At the r2SCAN meta-GGA level, Mo$_6$W$_5$Ru [Immm, orthorhombic] shows a unit cell volume of 375.8 Å³ and a number of atoms in the cell of 24.

At the r2SCAN meta-GGA level, BaLa$_5$Ga$_3$ [Pnma, orthorhombic] shows a unit cell volume (Z = 4) of 1100 Å³ and a volume per atom of 30.55 Å³.

At the r2SCAN meta-GGA level, SrPbTi2O6 [R3] shows a conventional cell volume (hexagonal axes, 30 atoms) of 366.9 Å³.

According to r2SCAN+rVV10, AlB2-type tungsten diboride [P6/mmm, hexagonal] has a unit cell volume of 26.12 Å³ and a number of formula units Z of 1.

At the DFT (PBE) level, TiCo$_2$Al [P4/mmm, tetragonal] shows a cell volume (4 atoms) of 49.61 Å³.

According to r2SCAN meta-GGA, Cs$_2$GaF$_5$ [P4/mmm, tetragonal] has a unit-cell volume (Z = 1) of 172.4 Å³.

According to PBEsol+D3(BJ), KInSi [P$\bar{6}$m2, hexagonal] has a unit-cell volume of 87.04 Å³ and a number of formula units Z of 1.

At the DFT-LDA level, Mo$_4$Al [I4/m, tetragonal] shows a unit cell volume (Z = 2) of 149.5 Å³ and a volume per atom of 14.95 Å³.